We ran r2SCAN+U on nickel trifluoride (space group R$\bar{3}$) and found that its magnetic moment is 1.0 μB/formula unit.

We ran DFT-r2SCAN on SrPt$_{4}$Ge$_{2}$ (space group P4$_{2}$/mnm) and found that its total magnetic moment is 0.00 μB per formula unit.

We ran PBE+U on K$_{3}$MnF$_{7}$ (space group P4/mbm) (remark: another spin order may be lower) and found that its net moment per formula unit is 3.00 μB.

When NiVO$_{4}$ (space group C2/c) is calculated with DFT-r2SCAN, the total magnetic moment per formula unit is 0.00 μB.

When Bi$_{4}$Mo$_{2}$O$_{11}$(O$_{2}$) (space group P1) is calculated with r2SCAN+rVV10, the net magnetic moment is 0.00 μB per formula unit.

We ran DFT-r2SCAN on PdCu$_{2}$ (space group P$\bar{3}$m1) and found that its net magnetic moment is 0.00 μB per formula unit.

When orthorhombic copper zinc silicon sulfide is calculated with DFT-r2SCAN, the magnetic moment is 0.00 μB/formula unit.

When NiGeF4 (space group Pmn21) is calculated with v2-sregTM (remark: other calculations of this phase find no net moment), the magnetic moment is 2.00 μB/formula unit.